PBE gives PtAs2 (platinum diarsenide) (Pnnm) a unit cell volume of 116.0 Å³, a number of formula units Z of 2 and a volume per atom of 19.34 Å³.
PBEsol gives Zr3N2 (R-3c) a volume of the unit cell (hexagonal axes, 30 atoms) of 423.0 Å³.
r²SCAN+rVV10 predicts that PrC12Br2 (Immm) has a volume of the unit cell (60 atoms) of 843.0 Å³ and a volume per atom of 14.05 Å³.
HISS gives the scandium tin antimonide Sc2SnSb (R-3m) a unit cell volume (hexagonal axes, Z = 3) of 303.6 Å³.
PBEsol gives MgZn3S2Te2 (R3m) a volume of the unit cell (hexagonal axes) of 586.5 Å³ and a number of formula units Z of 3.
PBEsol gives the tin zinc sulfide SnZnS2 (P-4m2) a unit cell volume (4 atoms) of 100.1 Å³ and a volume per atom of 25.02 Å³.
r²SCAN gives Sc2Ni3Si4 (Cmce) a unit cell volume (36 atoms) of 483.1 Å³ and a volume per atom of 13.42 Å³.
r²SCAN gives Cs2SnH4F10 (P21/c) a conventional cell volume of 520.2 Å³ and a number of atoms in the cell of 34.